Crystal; Space group; Theory; Result
β-TaNO; P21/c; MACE-MPA-0 (machine-learned potential); "cell volume 130.4 Å³; number of atoms in the cell 12; volume per atom 10.87 Å³"
PbCdI4; P2/m, #10; MACE-MPA-0+D3(BJ) (machine-learned potential); cell volume (6 atoms) 230.8 Å³